DFT results

BaGa2O6Ti (#12) by r2SCAN -> unit cell volume 1886 Å³, number of formula units Z 16, volume per atom 11.79 Å³
CoNi4Pd5 (#187) by EAM (force field) -> unit cell volume 132.5 Å³, number of formula units Z 1
Mn3FeRh4 (Pmmm) by r2SCAN -> unit cell volume (Z = 1) 111.1 Å³, volume per atom 13.89 Å³
Ag3HfNaS4 (#215) by r2SCAN -> unit cell volume (Z = 1) 227.8 Å³
MoN3Y (#11) by PBEsol -> unit cell volume (10 atoms) 150.8 Å³
LiNaS2 (#194) by PBE -> unit cell volume 156.3 Å³, number of formula units Z 2
Ag4Mg5Tl (#123) by PBEsol -> unit cell volume (Z = 1) 188.8 Å³
MgO2Zn (#115) by PBEsol -> unit cell volume 47.39 Å³, number of formula units Z 1
Ca2CuFe2 (#71) by SevenNet-l3i5 (machine-learned potential) (remark: not the ground state; doubtful: it relaxed to a cell whose proportions differ from the given one's by over 8%) -> unit cell volume 205.8 Å³, number of formula units Z 2
AlGaPSb (#160) by PBE -> unit cell volume (hexagonal axes) 302.5 Å³, number of formula units Z 3
Ba2SiTe4 (P21/m) by HSE06+D3 -> unit cell volume (Z = 2) 487.9 Å³
CsORb (#12) by r²SCAN+rVV10 -> unit cell volume (12 atoms) 357.0 Å³
Fe2Pd9Sc (#123) by r2SCAN -> unit cell volume 177.8 Å³, number of formula units Z 1
CdHg8K4PbS16Tl2 (#22) by r2SCAN -> unit cell volume 3620 Å³, number of atoms in the cell 128
InMgNO (#26) by PBEsol -> unit cell volume (8 atoms) 111.5 Å³
AlPt2V (#225) by HSE06 -> unit cell volume (16 atoms) 238.1 Å³
K3NaCu4S4 (C2/m) by HSE06 -> unit cell volume 505.9 Å³, number of atoms in the cell 24
Ir3Pt (#59) by PBEsol -> unit cell volume 114.4 Å³, number of formula units Z 2, volume per atom 14.31 Å³
CoGaCrO4 (P4122) by r²SCAN+U -> unit cell volume (Z = 4) 287.6 Å³, volume per atom 10.27 Å³
CrFeMn (#156) by r2SCAN -> unit cell volume (Z = 1) 37.26 Å³, volume per atom 12.42 Å³
Ga4ScY3 (#229) by r2SCAN -> unit cell volume 347.6 Å³, number of formula units Z 2
In2Al2PBi3 (Pmm2) by PET-MAD-S 1.6 (machine-learned potential) -> unit cell volume 253.4 Å³, number of formula units Z 1, volume per atom 31.68 Å³
Hg2SSe (#166) by MACE-MPA-0 (machine-learned potential) -> unit cell volume (hexagonal axes) 279.1 Å³, number of atoms in the cell 12
K2Hg2AsSb (P-6m2) by MACE-MPA-0+D3(BJ) (machine-learned potential) -> unit cell volume 186.4 Å³, number of formula units Z 1